Computed values

(112̄0) PdAuCuSn₂ surface [P3m1], 4.4 Å film; r2SCAN meta-GGA (remark: doubtful); density of electronic states g(E) within roughly 0.2 eV on either side of the Fermi level: 0.448 states/eV per atom
Pt2GaSbS2 [P21], wavelength: 248; HSE06 hybrid DFT; HSE06 refractive index at 248 nm: 2.50; double refraction at 248 nm calculated from HSE06 hybrid-functional bands: 0.139
LiSr2AsO [P4/mmm]; WC; frequency of the lowest Γ-point optical mode (negative values denote imaginary frequencies): 77.02 cm⁻¹
ScTa₃Fe₈ [R3m]; r2SCAN+SOC; magnetocrystalline anisotropy coefficient: -2.30 MJ/m³; magnetic anisotropy energy (MAE): -0.29 meV per magnetic atom; magnetic polarization J (spin only): 1.09 T
CaMg₆ZnO₈ [P4/mmm]; r2SCAN shifted to the HSE06 gap; lowest photon energy with direct absorption coefficient α_dir ≥ 1 μm⁻¹: 5.57 eV; calculated offset of the absorption onset above the band gap: 0.77 eV; lowest photon energy with direct absorption coefficient α_dir ≥ 10 μm⁻¹: 6.22 eV; direct optical absorption coefficient α at λ = 589 nm: 0.00 per μm; ideal solar cell efficiency η (thickness L = 0.5 μm, direct absorption): 0.0 %
Y₆Zn₂In [Immm]; r2SCAN meta-GGA; real part ε1 of the complex permittivity for 633 nm light: -6.2; optical dielectric constant (imaginary part, 633 nm): 13
Pr4C2Cl5 [Immm]; r2SCAN meta-GGA; NN C–C separation: 1.41 Å; dNN(Pr–C): 2.29 Å; dNN(Pr–Cl): 2.91 Å
Cu₂ZnSn₀.₇₅Ge₀.₂₅S₄ [Pmn2₁], configurationally random alloy; HSE06 hybrid DFT; calculated band gap in the presence of spin-orbit coupling: 1.34 eV; calculated band-gap bowing: 0.11 eV
NaAu₃ZrTe₄ [P4̄2m], -3.6% biaxial strain in the (100) plane, other dimensions held; mTASK (remark: doubtful); hole effective mass mh* harmonically averaged over directions: 0.523 m₀
ordered Cd₀.₅Zn₀.₅Te [P3m1], V(Te), site 1b at 1/3 2/3 0.85, in the growth that favours it most; r2SCAN+rVV10 with HSE06 band edges (remark: further charges may be stable); midgap formation energy: 0.95 eV
Hg₀.₁₂₅Zn₀.₈₁₂₅Mg₀.₀₆₂₅Te/Al₀.₇₅Ga₀.₂₅Sb heterostructure, coherently strained to (110)-oriented GaSb; HSE06+SOC (remark: this method failed a lab check: barrier for electrons); ΔEc (Al₀.₇₅Ga₀.₂₅Sb relative to Hg₀.₁₂₅Zn₀.₈₁₂₅Mg₀.₀₆₂₅Te): 0.150 eV
RbKZrO₃ [C2/c]; r2SCAN meta-GGA; me* (DOS): 0.50 m₀; conduction band effective density of states Nc at room temperature: 8.9e+18 cm⁻³; energy offset of the second conduction band from the first: 1.32 eV; mh: 3.7 m₀; mdh*: 6.5 m₀; valence-band effective DOS at room temperature: 4.1e+20 cm⁻³
ScNbCN [P-3m1], 4 + 4 superlattice; r2SCAN meta-GGA; density of electronic states g(E) within roughly 0.4 eV on either side of the Fermi level: 0.277 states/eV per atom
ordered ZnTe₀.₅Se₀.₅ [P3m1], N(Se), in the growth that favours it most; r2SCAN+rVV10 with HSE06 band edges; formation energy at the VBM for charge state 0: 2.33 eV; formation energy at the VBM for charge state -1: 2.41 eV
BaCaCuAg [Amm2]; DFT (PBEsol); bulk modulus: 30 GPa
Cd₂SnGeP₄ [I4̄]; r2SCAN meta-GGA; maximum longitudinal piezoelectric stress coefficient: 0.08 C m⁻²; piezoelectric coefficient d33 maximized over crystal orientation: 0.9 pC/N; largest shear piezoelectric strain coefficient: 2.5 pC/N; hydrostatic d coefficient magnitude: 0.0 pC/N; highest longitudinal piezoelectric coefficient g: 7.5 mV m/N; max. coupling kt²: 0.0 %
TiTa3CoOs3Sb4 [R3m], (02-21) surface, no spin; r2SCAN meta-GGA (remark: may be polar); specific surface energy: 1.97 J/m2
TaNi₆Cu₅ [P2/m]; r2SCAN meta-GGA; ωp: 3.64 eV; rms Fermi velocity ⟨v_F²⟩^(1/2): 3.76 ×10⁵ m/s; λ × ρ0: 15.6 ×10⁻¹⁶ Ω m²; lowest plasma frequency ωp: 2.91 eV; highest plasma frequency ωp in any direction: 4.73 eV; electrical resistivity times electron mean free path (ρ·λ) for transport along the best axis: 9.61 ×10⁻¹⁶ Ω m²
CrPt₅ [Pm], +2.4% uniaxial strain along [010]; DFT (PBEsol); length of lattice vector a: 2.719 Å; unit-cell edge length b: 4.664 Å; unit-cell parameter c: 7.156 Å; ρ: 19.15 g/cm3; average distance from each atom to its closest neighbor: 2.661 Å; shortest Pt–X distance (X in the first shell): 2.616 Å
Sc₂PdB₆ [Pbam]; r2SCAN meta-GGA; reflectance dip wavelength: 660 nm; dip reflectance: 43 %
La₄Re₆O₁₉ [I23]; r2SCAN meta-GGA; total DOS at the Fermi energy calculated with SOC: 0.09 per eV per atom
Ti₄InC₂Se [P6̄m2]; r2SCAN meta-GGA; ωp: 2.89 eV; rms Fermi velocity ⟨v_F²⟩^(1/2): 4.24 ×10⁵ m/s; λ × ρ0: 25.5 ×10⁻¹⁶ Ω m²; lowest plasma frequency ωp: 2.10 eV; highest plasma frequency ωp in any direction: 3.21 eV; electrical resistivity times electron mean free path (ρ·λ) for transport along the best axis: 20.2 ×10⁻¹⁶ Ω m²
Ca3NiIn3Sn2 [P-62m]; r2SCAN meta-GGA; resistivity–mean free path product along the worst axis: 32.7 ×10⁻¹⁶ Ω m²
Ni₃PdGa₈ [Pm3̄m]; DFT (PBEsol); frequency of the lowest Γ-point optical mode (negative values denote imaginary frequencies): 101.6 cm⁻¹
Mn₅In₃O₁₂ [P1]; HSE06 hybrid DFT; largest sphere-integrated Mn moment magnitude: 4.18 Bohr magnetons
ordered Zr₀.₂₅Ti₀.₇₅S₂ [R3̄m]; r2SCAN meta-GGA (remark: doubtful); frequency of the lowest Γ-point optical mode (negative values denote imaginary frequencies): -88.51 cm⁻¹
Li₄HF₃ [Pm3̄m]; PET-MAD-S 1.6 (machine-learned potential); bulk modulus: 64 GPa
Rb₂NaNbSe₄ [I4̄2m]; DFT (PBEsol); ρ: 4.034 g/cm3; average distance from each atom to its closest neighbor: 2.722 Å; length of lattice vector a: 8.252 Å; unit-cell parameter c: 7.287 Å; average of the 14 shortest interatomic distances from the Rb site: 3.751 Å
Sc₄Ru₃Al [P4/mmm]; r2SCAN meta-GGA; heat of formation: -0.59 eV per atom
LiBaCoF6 [P21/c]; r2SCAN+U; dNN(Co–F): 1.84 Å; dNN(Li–F): 1.88 Å; dNN(Ba–F): 2.64 Å
Rh₄Sn₃P [Pm]; r2SCAN meta-GGA; unscreened free-carrier plasma energy ħω_p: 3.91 eV; minimum Drude plasma frequency over polarization directions: 2.21 eV; energy of the lowest-lying plasmon: 17.56 eV; αs (opaque sample): 48 %; visible light transmittance of a 10 nm film: 26 %; bandwidth of hyperbolic dispersion: 0.00 eV
La2NiRu2 [Immm]; r2SCAN meta-GGA; Fermi-level DOS projected onto La 5d orbitals (per eV per La atom): 0.51; Fermi-level DOS projected onto La 4f orbitals (per eV per La atom): 0.054; Fermi-level DOS projected onto Ni 3d orbitals (per eV per Ni atom): 0.69; Fermi-level DOS projected onto Ru 4d orbitals (per eV per Ru atom): 0.62